| Compound | Space group | Theory | Result |
|---|---|---|---|
| Ge29As13Sb13Te45 glass | - | a learned potential | density 5.478 g/cm³; number density 31.706 atoms/nm³; mean coordination 3.052 |
| CuAlF4 | P21/c | r²SCAN | density 3.71 g/cm³; energy above competing phases 125 meV/atom; cohesive energy 4.75 eV/atom |